We ran r²SCAN on the Sc₆Ni₅Ru (100) surface [#65] (remark: on (100), S next to Ru and Sc, H to Sc) and found that its ΔE‡_diss(H₂S*, r²SCAN) is 0.21 eV.